Computed values

| formula | symmetry | case | method | result |
|---|---|---|---|---|
| tetragonal Sn₂ZnIrSr | P4/nmm | - | r²SCAN | unscreened plasma energy of free electrons 4.69 eV; least unscreened plasma energy over polarisations 3.93 eV; lowest plasmon 12.46 eV; sunlight absorbed by an opaque piece 41 %; daylight through a 10 nm film 27 %; width of hyperbolic range 0.00 eV |
| orthorhombic HfMnBa₂Se₅ | Cmc2₁ | - | r2SCAN+rVV10 | quadrupole coupling size (Hf) 1567 MHz; highest NQR line (Hf) 330 MHz |
| rhombohedral MnMgCa₃O₆ | R-3c | at 300 K | r2SCAN+U | cubic forces at classical thermal displacements percent of harmonic 13; four phonon percent of heat carrying phonons scattering 7; tunnelling percent of conductivity 10 |
| orthorhombic YbB₂H₈ | Fddd | - | r2SCAN shifted to the HSE06 gap+SOC | refractive index at long wavelengths 1.85; electronic permittivity 3.43; refractive index at 589 nm 2.03; birefringence at long wavelengths 0.078; birefringence at 589 nm 0.146; onset of direct absorption at 1 per μm 2.30 eV |
| trigonal Pd₂YCaP₂ | P-3m1 | - | r²SCAN | mean Bader basin volume (Ca) 13.4 Å³; mean Bader basin volume (Y) 14.7 Å³; mean Bader basin volume (Pd) 21.4 Å³; mean Bader basin volume (P) 22.4 Å³ |
| FeNi5 | Amm2 | - | r²SCAN | states at the Fermi level 1.05 per eV per atom |
| monoclinic TlRbO (100) surface | C2/m | - | r2SCAN+rVV10 | surface semilocal electron affinity 2.00 eV; surface semilocal ionisation energy 3.54 eV |
| triclinic BaFe₂P₂O₈ (001) surface | P1 | terminated by Fe over 3 O, from the bulk band edges | r2SCAN+U | surface electron affinity 2.38 eV |
| Bi2PdO5 | Pnma | - | HSE06 | calculated least direct gap 1.38 eV; calculated band gap with spin-orbit coupling 1.00 eV; calculated least direct gap with spin-orbit coupling 1.38 eV |
| rhombohedral CrMn₃O₆ (01-12) surface | R-3 | terminated by O over O and Mn | r2SCAN+U | filled surface states above valence top 0.12 eV; tensile surface stress averaged over directions -0.5 N/m |
| tetragonal Al₂TeSe₄ | I4/m | - | strained cells' stresses (r2SCAN+rVV10) | longitudinal modulus, as AMSET was given it 60 GPa |
| orthorhombic HgCd₃S₄ | Amm2 | +1.5% biaxial strain in the (010) plane | v2-sregTM | calculated smallest direct gap 0.880 eV |
| tetragonal MgNdSi₂ | I4₁/amd | - | r²SCAN | highest phonon frequency 472 cm-1; mean phonon frequency 218 cm-1; Debye temperature of the mean phonon frequency 419 K; widest phonon gap 19 cm-1; zero point energy 40.6 meV/atom; isochoric specific heat at 298 K 0.399 J/(g K) |
| PtInTe4 | C2/m | - | r2SCAN+rVV10 | elastic constant (C46) -3.6 GPa |
| orthorhombic Zn₂Pt₂Ba₃ | Immm | - | r²SCAN | states at Fermi level with spin-orbit coupling 0.55 per eV per atom |
| tetragonal Al₃Ni₂V | P4/mmm | - | r²SCAN | net moment 0.00 μB/atom |